Calculations on YPt2SnP (yttrium platinum tin phosphide) (P4/nmm) with DFT (PBE) yield a unit cell volume of 199.0 Å³ and a number of atoms in the cell of 10.

Calculations on the Ba-La-Ga compound BaLa5Ga3 (Amm2) with r2SCAN meta-GGA yield a unit cell volume (18 atoms) of 578.3 Å³ and a volume per atom of 32.13 Å³.

With DFT (PBEsol), we obtain for Pt4Rb2SeS5 (Cm) a unit cell volume (24 atoms) of 584.6 Å³.

Calculations on the Co-Ni-Ru compound Co2Ni3Ru3 (Immm) with r2SCAN meta-GGA yield a unit cell volume of 189.0 Å³ and a number of atoms in the cell of 16.

Calculations on BN (Fmm2) with DFT-LDA yield a unit cell volume (8 atoms) of 68.20 Å³.

Calculations on Ba2ZrTiO6 (barium zirconium titanium oxide) (Amm2) with MACE-MPA-0 (machine-learned potential) yield a unit cell volume of 292.2 Å³ and a number of formula units Z of 2.

Calculations on V2BiTaLi4O12 (R3) with MACE-MPA-0 (machine-learned potential) yield a unit cell volume (hexagonal axes) of 635.6 Å³ and a number of formula units Z of 3.

With DFT (PBEsol), we obtain for CaUSi4 (calcium uranium silicide) (I-4m2) a unit cell volume (Z = 2) of 220.0 Å³ and a volume per atom of 18.33 Å³.

With r2SCAN meta-GGA, we obtain for the Nb-W-Mo compound Nb3W2Mo2 (R-3m) a unit cell volume (hexagonal axes, 21 atoms) of 347.6 Å³ and a volume per atom of 16.55 Å³.

Calculations on S (C2221) with HSE06+D3 yield a unit cell volume of 224.1 Å³ and a number of atoms in the cell of 8.

Calculations on F (I4/m) with rVV10 (remark: doubtful: two programs disagree under rVV10) yield a unit cell volume (16 atoms) of 246.4 Å³.

With PET-OMAD-S (machine-learned potential), we obtain for GeSi5 (P3m1) a unit cell volume of 122.5 Å³ and a number of formula units Z of 1.